Calculated properties

With the study of a defect (r2SCAN+rVV10, against HSE06's band edges), we obtain for a B substitutional on C (BC) in Co₄GeC₁₃O₁₃ (P1̄) a defect formation energy at mid-gap under the most favorable growth conditions of 2.45 eV.

With the study of a defect (r2SCAN, against HSE06's band edges, with one trapped carrier's self-interaction removed), we obtain for interstitial Li in CaBiAlTiO6 (R3) a defect formation energy at mid-gap under the most favorable growth conditions of 2.00 eV and a lithium interstitial defect formation energy relative to the pure element, with the Fermi level at midgap of -0.42 eV.